1. Nb2TiC3 (Immm): WC mean density of states in a window of roughly ±0.2 eV centred on EF 0.329 states/eV per atom